Simulation summary

Task: estimate the PBE result for HfZrO4 (space group P-4m2).
Answer: unit-cell volume (6 atoms) 68.63 Å³ and volume per atom 11.44 Å³

Q: What does PBE give for TaNb4N5 (space group R-3m)?
A: The unit-cell volume (hexagonal axes) is 324.2 Å³ and the number of atoms in the cell is 30.

Task: estimate the rev-vdW-DF2 result for WTaSeTe3 (space group P3m1).
Answer: unit-cell volume 150.0 Å³ and number of formula units Z 1

Task: estimate the r2SCAN result for LiPtCu6 (space group Fm-3m).
Answer: unit-cell volume 388.5 Å³ and number of atoms in the cell 32

Task: estimate the TM result for Ni2SnO4 (space group Fd-3m) (remark: doubtful: the cell isn't fully relaxed).
Answer: unit-cell volume 621.5 Å³ and number of formula units Z 8

Task: estimate the r2SCAN+rVV10 result for Cs2AmBr6 (space group P-3m1).
Answer: unit-cell volume 325.1 Å³ and number of formula units Z 1

Q: What does r2SCAN+U give for RbCuCoO2 (space group P21)?
A: The unit-cell volume is 1529 Å³ and the number of atoms in the cell is 80.

Q: What does PET-OMat-S (machine-learned potential) give for Sr3PtIn3Sn2 (space group P-62m)?
A: The unit-cell volume is 257.6 Å³ and the number of atoms in the cell is 9.

Task: estimate the r2SCAN result for Al4PSb3 (space group R3m).
Answer: unit-cell volume (hexagonal axes) 651.4 Å³ and number of atoms in the cell 24

Q: What does r2SCAN+rVV10 give for RbVCl3 (space group P63/mmc)?
A: The unit-cell volume (Z = 2) is 248.0 Å³.

Q: What does PBEsol give for Sr2NiGe (space group R3m)?
A: The unit-cell volume (hexagonal axes) is 365.4 Å³ and the number of atoms in the cell is 12.

Task: estimate the rev-vdW-DF2 result for Mg2SeTe (space group R3m).
Answer: unit-cell volume (hexagonal axes) 359.9 Å³, number of formula units Z 3 and volume per atom 29.99 Å³

Q: What does r2SCAN give for CaMgN2H2 (space group P3m1)?
A: The unit-cell volume is 64.86 Å³ and the number of atoms in the cell is 6.

Task: estimate the PBE result for vacancy-ordered double perovskite Cs2HfI6.
Answer: unit-cell volume (36 atoms) 1732 Å³

Q: What does PBEsol give for InBi (space group F-43m)?
A: The unit-cell volume is 303.7 Å³, the number of atoms in the cell is 8 and the volume per atom is 37.96 Å³.

Q: What does SevenNet-l3i5+D3(BJ) (machine-learned potential) give for ZnB2I8 (space group P-3m1)?
A: The unit-cell volume is 412.0 Å³, the number of atoms in the cell is 11 and the volume per atom is 37.45 Å³.

Q: What does r2SCAN give for CsSnH3 (space group R3m)?
A: The unit-cell volume (hexagonal axes) is 343.9 Å³ and the number of formula units Z is 3.

Q: What does r2SCAN give for Cu4CrS4 (space group I-42m)?
A: The unit-cell volume is 303.1 Å³, the number of formula units Z is 2 and the volume per atom is 16.84 Å³.

Task: estimate the HSE06 result for PtPd2Cd (space group P4/mmm).
Answer: unit-cell volume 63.77 Å³ and number of formula units Z 1

Q: What does PBEsol give for Y2Ni2BiSb (space group R3m)?
A: The unit-cell volume (hexagonal axes, Z = 3) is 380.5 Å³.

Task: estimate the PBEsol result for Ta3Ag2 (space group Fmmm) (remark: doubtful: it relaxed to a cell whose proportions differ from the given one's by over 8%).
Answer: unit-cell volume (20 atoms) 343.3 Å³

Q: What does r2SCAN+rVV10 give for C29H4 (space group P-1)?
A: The unit-cell volume (Z = 2) is 538.6 Å³.

Q: What does LDA give for LiSn2Si4 (space group Amm2)?
A: The unit-cell volume is 281.2 Å³ and the number of formula units Z is 2.

Task: estimate the revPBE result for Lu2TaAsO8 (space group Cm).
Answer: unit-cell volume 300.8 Å³, number of atoms in the cell 24 and volume per atom 12.53 Å³

Task: estimate the MACE-MPA-0 (machine-learned potential) result for Cd4S2TeSe (space group I-4m2).
Answer: unit-cell volume 377.0 Å³ and number of formula units Z 2

Task: estimate the PBE result for AgInSn (space group F-43m).
Answer: unit-cell volume 323.2 Å³ and number of formula units Z 4

Task: estimate the PBE+D3(BJ) result for LiV2O5 (space group Pmmn).
Answer: unit-cell volume (16 atoms) 186.5 Å³

Task: estimate the MACE-MPA-0 (machine-learned potential) result for L12 Ag3Au (space group Pm-3m).
Answer: unit-cell volume 71.85 Å³ and number of atoms in the cell 4

Q: What does r2SCAN give for Mn3PdB4 (space group Pm)?
A: The unit-cell volume is 72.88 Å³ and the number of formula units Z is 1.

Q: What does PET-OMAD-S (machine-learned potential) give for YPd2Si (space group P63/mmc)?
A: The unit-cell volume is 141.0 Å³ and the number of atoms in the cell is 8.

Q: What does PBEsol give for Tl2AsBi (space group I-42d)?
A: The unit-cell volume is 554.4 Å³ and the number of formula units Z is 4.

Task: estimate the r2SCAN result for ZrPdAl5 (space group P4/mmm).
Answer: unit-cell volume (7 atoms) 119.8 Å³ and volume per atom 17.12 Å³